AgNiY in No. 63; r2SCAN meta-GGA; enthalpy of formation -0.3 eV/atom
Sc2MgSe(11-20) surface in No. 166, thickness t = 7.2 Å; vdW-DF2; work function 3.6 eV
CuMn2P2O8 in No. 2; r²SCAN+U; elastic stiffness constant C44 37.1 GPa; elastic stiffness constant C55 33.3 GPa; elastic stiffness constant C66 48.3 GPa; elastic stiffness constant C14 -20.4 GPa; elastic stiffness constant C15 25.4 GPa; elastic stiffness constant C16 -10.4 GPa
MnZn4O5 in No. 156; r²SCAN+U; enthalpy of formation -1.8 eV/atom
Sb4P6Se18 in No. 14; r²SCAN+rVV10; elastic stiffness constant C46 1.4 GPa
InIrZrMg in No. 216, under biaxial strain of +3% in the (001) plane; r2SCAN meta-GGA; minimum optical phonon frequency ω_min at the Γ point (imaginary modes negative) 119.4 cm-1
Nb3B4 (101) contact on Ge4As2Te7 (0001); r²SCAN+rVV10 with HSE06 band edges (remark: this method failed a lab check: a barrier's change between two metals on one substrate); φBp -0.14 eV
LaAg2Al in P63/mmc; r2SCAN meta-GGA; ħω_p (intraband, unscreened) 4.30 eV; smallest principal Drude plasma energy ħω_p 2.60 eV; lowest volume plasmon energy Ep 10.47 eV; −ε′/ε″ (633 nm) 0.20; solar absorptance at zero transmittance 40 %; T_lum (film thickness 10 nm) 33 %